Computed values

Within r²SCAN + SOC, free holes in Ga2GeS (space group I-42d) (remark: The undoped crystal's own electrons and holes change the coefficient by 10 μV/K or more up to 10¹⁸ per cm³ at 900 K, and the second set's often at heavier doping and lower temperature too. Those values hang on the gap, and on giving electrons and holes the same relaxation time. r2SCAN usually makes a gap too narrow. HSE06 gives these bands a gap of 1.54 eV) is found to have a Seebeck coefficient at 900 K (doping 1e+18 per cm³) of 760 μV/K, a Seebeck coefficient at 900 K (doping 1e+19 per cm³) of 572 μV/K, a Seebeck coefficient at 900 K (doping 1e+20 per cm³) of 375 μV/K and a Seebeck coefficient at 900 K (doping 1e+21 per cm³) of 186 μV/K.

Zn8Mg3Y3 (space group Immm) was studied in DFT-r2SCAN, where its reflectance (450 nm) equals 51 %, its reflectance (550 nm) equals 59 %, its reflectance (633 nm) equals 65 % and its reflectance (650 nm) equals 67 %.

rock-salt TmS was studied in DFT-r2SCAN, where its volume equals 20 Å³/atom.

Within DFT-HSE06, Mg3ZnSe2Te2 (space group Pmm2) (remark: doubtful) is found to have a hole mass (harmonic mean over directions) of 0.430 m_e.

Within r²SCAN and r²SCAN+rVV10, SnCu2BaSe4 (space group Ama2) is found to have a largest Pockels coefficient of 2.40 pm/V, a largest n3r of 65.9 pm/V and a largest n3r over the permittivity along the field of 5.18 pm/V.

Within DFT-PBEsol, Au2Pt9Mn (space group P4/mmm) (+1.5% equibiaxial strain in (100), other strain components zero) (remark: doubtful) is found to have an energy relative to the unstrained cell of 10.64 meV/atom.

Within DFT-r2SCAN, Pt5Pd4Ge4 (space group I4/m) is found to have a states at the Fermi level of 0.37 per eV per atom.

BiSCl (space group P21/m) was studied in HSE06+D3, where its lowest optical phonon at the zone centre (negative if imaginary) equals 37.44 cm⁻¹.

Within DFT-r2SCAN, Sc5YAs6 (space group C2/m) is found to have a nearest neighbours (Sc–As) of 2.71 Å and a nearest neighbours (Y–As) of 2.83 Å.

ZnMnF4 (space group C2/c) was studied in r²SCAN+U, where its electron density of states mass equals 0.48 m_e, its effective density of conduction states at 300 K equals 8.4e+18 per cm³, its distance to the next conduction band of its spin equals 2.23 eV, its hole mass equals 5.5 m_e, its hole density of states mass equals 13 m_e and its effective density of valence states at 300 K equals 1.2e+21 per cm³.

Lu2O3 (space group R-3c) (T = 300 K) was studied in DFT-r2SCAN, where its lattice thermal conductivity (a) equals 15 W/(m K), its lattice thermal conductivity (b) equals 15 W/(m K) and its lattice thermal conductivity (c) equals 15 W/(m K). In the lab, Lu2O3 (bixbyite) shows a thermal conductivity of 12.2 W/(m K) (undoped). In the lab, Lu2O3 (bixbyite, Ia-3) shows a thermal conductivity of 12.6 W/(m K).

Within DFT-r2SCAN, InCuCe (space group P-62m) is found to have a mean Bader charge (Ce) of 1.29 e, a mean Bader charge (Cu) of -0.86 e and a mean Bader charge (In) of -0.43 e.